Calculated properties

With r2SCAN+U, we obtain for monoclinic MnGaTeO6 in C2/c a total spin moment of 4.00 μB/formula unit.
Calculations on tetragonal Mn6SiGeC2 in I-42m with GGA-PBEsol (remark: doubtful; another spin order may be lower) yield a total spin moment of 1.73 μB/formula unit.